compound & symmetry & functional & result \\
\hline
MnTa2O6 & P42/mnm & r²SCAN+U & volume of the conventional unit cell (Z = 2) 212.9 Å³ \\
tetragonal GdAsO$_{4}$ & I4$_{1}$/amd & SOGGA & volume of the conventional unit cell (24 atoms) 323.6 Å³ \\